GaP, temperature: 300 by Boltzmann equation in r2SCAN+rVV10 → direction-averaged lattice thermal conductivity κL at room temperature from dispersion-corrected r2SCAN 107.3 W/(m·K), lowest directional κL at room temperature (r2SCAN, phonon BTE) 107.25 W/(m·K), ratio of maximum to minimum directional lattice thermal conductivity at room temperature from the Boltzmann transport equation with the r2SCAN functional 1.00, r2SCAN BTE mode-averaged phonon linewidth normalized by frequency at room temperature 0.50 %, Wigner coherence term as a fraction of the total lattice thermal conductivity at room temperature (r2SCAN, Boltzmann transport) 0.00 % [experimental value: thermal conductivity 110 W/(m K) (298 K, undoped)]